{"formula": "Ag2 La1 Mg3", "sg": "No. 191", "xc": "r²SCAN", "field gradient Vzz (Ag) [×10²¹ V/m²]": 4.84, "field gradient's asymmetry (Ag)": 0.72}
{"formula": "As2 Bi4 Se3", "sg": "No. 164", "xc": "r2SCAN+D4", "bulk modulus [GPa]": 39}
{"formula": "Ni1 Te2 Ti1", "sg": "No. 64", "xc": "r2SCAN+rVV10", "electrons per atom (filled shells, Te 5p)": 4.4, "band centre from the Fermi level (filled shells, Te 5p) [eV]": -3.39}
{"formula": "Li2LaGaO4", "sg": "I-42m", "xc": "r2SCAN+D3(BJ)-ATM", "volume [Å³ per atom]": 11.4}
{"formula": "Ba1 Pb3 S4", "sg": "No. 65", "case": "-1.6% [010] uniaxial strain", "xc": "HSE", "calculated band gap [eV]": 1.29}
{"formula": "Co2 P1 S3", "sg": "No. 4", "xc": "r²SCAN", "nearest neighbours (S–S) [Å]": 2.12, "nearest neighbours (P–S) [Å]": 2.15, "nearest neighbours (Co–S) [Å]": 2.25, "nearest neighbours (Co–P) [Å]": 2.26}
{"formula": "Ga3 Ge1 Ti12", "sg": "No. 47", "xc": "r²SCAN", "states at the Fermi level [per eV per atom]": 0.88}
{"formula": "Ge2 P3 Sb1 Zn2", "sg": "No. 5", "case": "-2.4% [010] uniaxial strain", "xc": "DD-r2SCANH", "calculated band gap [eV]": 1.34}
{"formula": "C1 Gd1 Rh3", "sg": "No. 221", "xc": "r²SCAN", "remark": "may be too low, without LO-TO splitting", "highest phonon frequency [cm-1]": 600}
{"formula": "lithium metasilicate", "sg": "No. 36", "case": "at the r²SCAN equilibrium geometry", "xc": "HISS", "calculated band gap [eV]": 8.24}
{"formula": "La3YCu2", "sg": "Pmc21", "xc": "r²SCAN", "interband ε2 (0.5 eV)": 56, "interband ε2 (0.75 eV)": 47, "interband ε2 (1 eV)": 41, "interband ε2 (1.25 eV)": 40, "interband ε2 (1.5 eV)": 31, "interband ε2 (2 eV)": 22}
{"formula": "Ge1 Rb1 Sc1 Te3", "sg": "No. 11", "xc": "r2SCAN+rVV10", "energy above hull [meV/atom]": 0.0, "cohesive energy [eV/atom]": 3.78, "density [g/cm³]": 4.77, "formation energy with spin-orbit coupling [eV/atom]": -1.002}
{"formula": "Br5 P1 Rb2", "sg": "No. 107", "case": "(100) slab, d_slab = 7.7 Å", "xc": "GGA-PBEsol", "calculated smallest direct gap [eV]": 2.832}
{"formula": "Na2O (111) (Fm-3m)/RbHoO2 (10-11) (R-3m) stack, coincidence cell 3", "xc": "r2SCAN+rVV10", "work of separation [J/m²]": 0.433, "shortest distance across [Å]": 2.32, "interface dipole [eV]": 1.42}
{"formula": "P63/mmc Er(10-10) on P63/mmc Al5C3N(0001)", "xc": "r2SCAN+rVV10", "remark": "this method failed a lab check: work of separation", "work of separation [J/m²]": 1.46}
{"formula": "C10H14B2Cl4N2O4Pt", "sg": "No. 2", "xc": "r2SCAN+rVV10", "elastic constant (C11) [GPa]": 24.9, "elastic constant (C12) [GPa]": 12.7, "elastic constant (C13) [GPa]": 23.5, "elastic constant (C22) [GPa]": 18.7, "elastic constant (C23) [GPa]": 15.8, "elastic constant (C33) [GPa]": 32.8}
{"formula": "barium hydride iodide", "sg": "No. 129", "xc": "r2SCAN+rVV10", "shear modulus [GPa]": 18, "Young's modulus [GPa]": 44}
{"formula": "Ca3 Sn4 Zn2", "sg": "No. 12", "xc": "r²SCAN", "mean Bader charge (Ca) [e]": 1.37, "mean Bader charge (Zn) [e]": -0.15, "mean Bader charge (Sn) [e]": -0.95}
{"formula": "LaRuIn", "sg": "C2/m", "xc": "r²SCAN", "unscreened plasma energy of free electrons [eV]": 2.90, "least unscreened plasma energy over polarisations [eV]": 1.96, "lowest plasmon [eV]": 11.41, "sunlight absorbed by an opaque piece [%]": 47, "daylight through a 10 nm film [%]": 27, "width of hyperbolic range [eV]": 0.00}
{"formula": "Ag2 In2 La1 Mg1", "sg": "No. 164", "xc": "r²SCAN", "quadrupole coupling size (Mg) [MHz]": 1.13, "highest NQR line (Mg) [MHz]": 0.340, "field gradient Vzz (Ag) [×10²¹ V/m²]": 3.11, "field gradient's asymmetry (Ag)": 0.00, "field gradient Vzz (In) [×10²¹ V/m²]": 6.80, "field gradient's asymmetry (In)": 0.00}
{"formula": "Co1 Pd1 Y3", "sg": "No. 11", "xc": "r²SCAN", "elastic constant (C46) [GPa]": -0.7}
{"formula": "Y2Mn2B2C", "sg": "C2/m", "xc": "r²SCAN", "interband ε2 (3 eV)": 13, "interband ε2 (5 eV)": 7.5}
{"formula": "C7H13IO5", "sg": "No. 5", "xc": "r2SCAN+rVV10", "electron density of states mass [m_e]": 10, "effective density of conduction states at 300 K [per cm³]": 8.4e+20, "distance to the next conduction band [eV]": 0.07, "hole mass [m_e]": 6.9, "hole density of states mass [m_e]": 5.1, "effective density of valence states at 300 K [per cm³]": 2.9e+20}
{"formula": "C18H22CuN4O8S2", "sg": "No. 2", "xc": "r2SCAN+rVV10", "shear modulus [GPa]": 9.4, "Young's modulus [GPa]": 24.5, "Poisson ratio": 0.30, "density [g/cm³]": 1.88, "hydrostatic bulk modulus [GPa]": 18.1, "universal anisotropy index": 4.8}
{"formula": "film of ZnSe (100) (F-43m) on BiCuS2 (001) (Pnma)", "xc": "r2SCAN+rVV10 with HSE06 band edges", "valence offset (film less substrate) [eV]": 0.56, "conduction offset (film less substrate) [eV]": 1.70}
{"formula": "BaNi2As4", "sg": "Fddd", "xc": "r²SCAN", "formation energy [eV per atom]": -0.56}
{"formula": "Ga2 Nb1 Rh5 Y2", "sg": "No. 127", "xc": "r²SCAN", "unscreened plasma energy of free electrons [eV]": 3.67, "least unscreened plasma energy over polarisations [eV]": 1.90, "lowest plasmon [eV]": 12.84, "sunlight absorbed by an opaque piece [%]": 43, "daylight through a 10 nm film [%]": 26, "width of hyperbolic range [eV]": 0.00}
{"formula": "Cu1 Mn1 O2", "sg": "No. 2", "xc": "r²SCAN", "mean electron effective mass [electron masses]": 1.01}
{"formula": "Cd1 O3 Sr2", "sg": "No. 12", "xc": "HSE", "density [g/cm³]": 5.959, "mean distance to the nearest neighbour [Å]": 2.458, "lattice constant a [Å]": 6.143, "lattice constant b [Å]": 10.65, "lattice constant c [Å]": 6.072, "β of the conventional cell [°]": 109.6}
{"formula": "barium yttrium oxide", "sg": "No. 62", "xc": "r²SCAN", "remark": "without LO-TO splitting", "highest zone-center phonon frequency [cm⁻¹]": 573}
{"formula": "Fe1 N2 Na2", "sg": "No. 72", "xc": "r²SCAN", "states at the Fermi level [per eV per atom]": 0.093}
{"formula": "Ge3 Pb4 Sn1", "sg": "No. 35", "case": "ε_biax = +1% in the (100) plane", "xc": "HSE", "density of states within about 0.2 eV of the Fermi level [states/eV per atom]": 0.205}